crystal, symmetry, theory, result
tetragonal CaScSb, I4/mmm, r²SCAN+rVV10, reflection dip wavelength λ_dip 670 nm; dip reflectivity R_dip 24 %
orthorhombic Rh2Ge, Pnma, r²SCAN, bulk elastic modulus 222 GPa
monoclinic Ba4Sn2Bi5, P2/m, r²SCAN, cell volume per atom 38.3 Å3/atom
hexagonal RbAg5, P6/mmm, PET-MAD-S 1.6 (machine-learned potential), Voigt–Reuss–Hill shear modulus 21.41 GPa; E_VRH 56.22 GPa; stiffness matrix element C11 65.72 GPa; stiffness matrix element C12 30.95 GPa; stiffness matrix element C13 43.75 GPa; stiffness matrix element C33 101.7 GPa
monoclinic Ni2PdTe3, P2_1/m, HSE, calculated band gap E_g 0.00 eV
orthorhombic EuICl, Pnma, r²SCAN+rVV10, m_e* along b 0.46 m₀; electron effective mass along the a axis 0.51 m₀; c-axis electron effective mass 0.58 m₀
tetragonal Pd5InGe, P4/mmm, r²SCAN, elastic stiffness C11 212 GPa; elastic stiffness C12 137 GPa; elastic stiffness C13 131 GPa; elastic stiffness C33 217 GPa; elastic stiffness C44 65.1 GPa; elastic stiffness C66 75.9 GPa
tetragonal Rb3CeF8, I4/mmm, r²SCAN, heat of formation -3.17 eV atom⁻¹